{"formula": "MoSn₂NaF₈", "sg": "P-1", "xc": "r2SCAN+U", "energy of formation [eV/atom]": -2.62}